Simulation summary

With HSE06, we obtain for mullite-type Bi2Fe2Al2O9 a largest absolute integrated magnetization in any Fe atomic sphere of 4.01 μ_B.
With r2SCAN, we obtain for Sr2ZrIrO6 (space group Fm-3m) a total m_s (with SOC) of 0.28 μB per formula unit.
With r2SCAN, we obtain for Zr2NiRu (space group P4/mmm) an ε_2^inter(0.5 eV) of 87, an ε_2^inter(0.75 eV) of 59, an ε_2^inter(1 eV) of 34, an ε_2^inter(1.25 eV) of 27, an ε_2^inter(1.5 eV) of 23 and an ε_2^inter(2 eV) of 18.
With r2SCAN+rVV10, we obtain for LiVMoO6 (space group Cm) a formation energy per atom of -2.3 eV per atom.
With r2SCAN, we obtain for Mn4FeCo3 (space group Immm) a D(E_F) of 0.25 per eV per atom.
With r2SCAN, we obtain for InSb3(PO4)6 (space group Pc) a n(In 5s) per atom summed over filled states of 0.5, a mean energy of the filled indium 5s states measured from the valence band edge of -6.26 eV, a n(In 5p) per atom summed over filled states of 0.7, a mean energy of the filled indium 5p states measured from the valence band edge of -4.45 eV, a n(Sb 5s) per atom summed over filled states of 0.6 and a mean energy of the filled antimony 5s states measured from the valence band edge of -10.27 eV.
With r2SCAN, we obtain for amorphous Y2O3-Sc2O3-La2O3-ZrO2 (25.4 mol% Sc2O3, 24.6 mol% ZrO2 and 14.9 mol% La2O3, balance Y2O3) (remark: a learned potential made the glass) a static relative permittivity of 21.019.
Calculations on Sr3GaP3 (space group Pnma) with r2SCAN+rVV10 yield a VB1–VB2 splitting of 0.04 eV.
With r2SCAN, we obtain for Mg2Ta2O7 (space group P-1) a vibrational frequency with the highest IR intensity of 595 cm-1, an integrated IR intensity (strongest peak) of 2358 km/mol, a total integrated IR intensity of 11673 km/mol and a maximum polar-mode LO frequency ω_LO of 950 cm-1.
Calculations on K2CdMnCl6 (space group Fm-3m) with r2SCAN+U+rVV10 yield a magnetic moment per atom of 0.0 Bohr magnetons per atom.
With r2SCAN, we obtain for a (100) slab of BaYb2NiO5 (about 7 Å thick, with Mn for the outermost Ni) a WF of 2.5 eV.
Calculations on LaPtAs (space group P63/mmc) with r2SCAN yield a magnitude of e²qQ/h at the As site of 95.6 MHz and a highest-frequency As NQR line of 47.8 MHz.